Simulation summary

Calculations on KPb2(CO3)2F (P63/mmc) with r²SCAN+rVV10 yield a unit cell volume (Z = 2) of 331.4 Å³. Calculations on GaPO4 (I-4) with PBEsol yield a unit cell volume of 180.8 Å³, a number of atoms in the cell of 12 and a volume per atom of 15.07 Å³. With optB88-vdW, we obtain for WMoSe3Te (P3m1) a unit cell volume of 137.0 Å³ and a number of formula units Z of 1. With optB88-vdW, we obtain for intermetallic CaZnSn (P63/mmc) a unit cell volume of 147.8 Å³ and a number of atoms in the cell of 6.